First-principles data

Compound	Symmetry	Functional	Remark	Result
tetragonal Sc2CuO4	P4/ncc, tetragonal	SevenNet-0 (machine-learned potential)	not the ground state	cell volume V 316.9 Å³; number of atoms in the cell 28; volume per atom 11.32 Å³
orthorhombic MgCoGa	Imma, orthorhombic	r2SCAN	-	cell volume V (12 atoms) 175.6 Å³; volume per atom 14.63 Å³